{"compound": "SnGeC2", "space_group": "Cm", "method": "r²SCAN", "cell volume V [Å³]": 333.0, "number of atoms in the cell": 24, "volume per atom [Å³]": 13.88}
{"compound": "YIrH6", "space_group": "R-3m", "method": "r²SCAN", "unit cell volume (hexagonal axes, Z = 3) [Å³]": 205.2}
{"compound": "FeSi14H12", "space_group": "P3", "method": "r²SCAN", "unit cell volume (Z = 1) [Å³]": 403.1}
{"compound": "Nb4CP2N", "space_group": "P-3m1", "method": "PET-OMat-S (machine-learned potential)", "conventional cell volume (8 atoms) [Å³]": 110.0}
{"compound": "ReB3", "space_group": "R-3m", "method": "SevenNet-0 (machine-learned potential)", "remark": "doubtful: it relaxed to a cell whose proportions differ from the given one's by over 8%", "cell volume V (hexagonal axes) [Å³]": 235.7, "number of atoms in the cell": 24, "volume per atom [Å³]": 9.823}
{"compound": "CdC4HO4N3·2H2O", "space_group": "P21/c", "method": "r²SCAN+rVV10", "unit cell volume (76 atoms) [Å³]": 772.2}
{"compound": "SrO2", "space_group": "Cmmm", "method": "r²SCAN", "volume of the conventional unit cell (6 atoms) [Å³]": 90.90, "volume per atom [Å³]": 15.15}
{"compound": "KMnSbI6", "space_group": "P312", "method": "PBEsol", "cell volume V (9 atoms) [Å³]": 374.0, "volume per atom [Å³]": 41.56}
{"compound": "KNaSn2Bi2", "space_group": "P4mm", "method": "HSE06", "volume of the conventional unit cell (6 atoms) [Å³]": 225.6}
{"compound": "La3CuN3", "space_group": "P4/mmm", "method": "r²SCAN", "cell volume (7 atoms) [Å³]": 124.1}
{"compound": "LaScO3", "space_group": "P3m1", "method": "r²SCAN", "volume of the conventional unit cell [Å³]": 69.44, "number of formula units Z": 1}
{"compound": "Ba2LaCu3O7", "space_group": "Pmmm", "method": "PET-MAD-S 1.6 (machine-learned potential)", "volume of the unit cell [Å³]": 178.4, "number of atoms in the cell": 13}